First-principles data

According to PBEsol, MgIrRuCoC in Pmmm (3/3 SL) has a mean distance from Ir to its 2 nearest neighbours of 2.021 Å. At the r2SCAN level, Sc2Pt3Ge2 in Pbam shows a quadrupole coupling size (Ge) of 25.8 MHz and a highest NQR line (Ge) of 4.13 MHz.